* NaAgGa<sub>2</sub>Br<sub>8</sub> in Amm2: DFT (LDA) (remark: doubtful: the cell isn't fully relaxed) volume of the unit cell (Z = 2) 741.3 Å³
* Li<sub>3</sub>MgW<sub>2</sub>Pd<sub>18</sub> in I4mm: HISS volume of the unit cell 710.4 Å³, number of formula units Z 2
* Cs<sub>8</sub>Mg<sub>3</sub>Zn<sub>9</sub>Te<sub>16</sub> in P2: DFT (r2SCAN) volume of the unit cell (36 atoms) 1292 Å³
* MnBeTe2 in Cm: LC-ωPBE (remark: not the ground state) volume of the unit cell 631.8 Å³, number of atoms in the cell 24, volume per atom 26.33 Å³
* GaAlS<sub>3</sub> in Cc: DFT-PBEsol volume of the unit cell 426.8 Å³, number of formula units Z 4, volume per atom 21.34 Å³
* Rb2PtI6 in Fm-3m: DFT (r2SCAN) volume of the unit cell 1472 Å³, number of formula units Z 4
* La<sub>2</sub>Pd<sub>2</sub>Al in Immm: DFT (r2SCAN) volume of the unit cell (10 atoms) 232.6 Å³, volume per atom 23.26 Å³
* W<sub>2</sub>B in I4/mcm: PET-OMat-S (machine-learned potential) volume of the unit cell 149.2 Å³, number of formula units Z 4
* TiMoP<sub>2</sub> in P-3m1: DFT (r2SCAN) volume of the unit cell 59.10 Å³, number of formula units Z 1
* LuNi3Cu2 in P6/mmm: N12 volume of the unit cell 80.14 Å³, number of atoms in the cell 6, volume per atom 13.36 Å³
* Cd<sub>2</sub>Hg<sub>3</sub>S<sub>2</sub>Te<sub>3</sub> in R3m: r²SCAN+rVV10 volume of the unit cell (hexagonal axes) 921.4 Å³, number of atoms in the cell 30, volume per atom 30.71 Å³
* HfZrMoCu in P4mm: vdW-DF3-opt2 volume of the unit cell 69.77 Å³, number of formula units Z 1, volume per atom 17.44 Å³
* CuAuRe2O8 in I-4: DFT-PBEsol volume of the unit cell (24 atoms) 308.4 Å³, volume per atom 12.85 Å³
* antifluorite Rb<sub>2</sub>O in Fm-3m: DFT (LDA) volume of the unit cell (Z = 4) 279.0 Å³
* PbTh3Si4O16 in C222: r²SCAN+rVV10 volume of the unit cell (Z = 2) 623.0 Å³
* Sr<sub>2</sub>Pd<sub>2</sub>Si in C2/c: r²SCAN+rVV10 volume of the unit cell 461.8 Å³, number of atoms in the cell 20
* hexagonal Mg<sub>2</sub>Ni in P6<sub>2</sub>22: DFT (r2SCAN) volume of the unit cell 299.5 Å³, number of atoms in the cell 18, volume per atom 16.64 Å³
* CaPrGe3 in Cmcm: DFT (r2SCAN) volume of the unit cell (20 atoms) 473.8 Å³
* Pb<sub>2</sub>VO<sub>2</sub>(SeO<sub>3</sub>)<sub>2</sub>Cl in P2<sub>1</sub>: DFT-PBE volume of the unit cell (Z = 2) 470.1 Å³
* Pt<sub>2</sub>PdCo<sub>3</sub> in P3m1: DFT (r2SCAN) volume of the unit cell 79.86 Å³, number of formula units Z 1
* LiNbO3-type ZnGeO3 in R3c: SevenNet-l3i5+D3(BJ) (machine-learned potential) volume of the unit cell (hexagonal axes, 30 atoms) 293.1 Å³
* CsCl-type VMn: vdW-DF-cx volume of the unit cell 23.02 Å³, number of atoms in the cell 2
* Mg<sub>3</sub>ZnO<sub>4</sub> in R-3m: DFT (LDA) volume of the unit cell (hexagonal axes) 223.2 Å³, number of atoms in the cell 24, volume per atom 9.301 Å³
* B20 TcSi: DFT (r2SCAN) volume of the unit cell (8 atoms) 106.8 Å³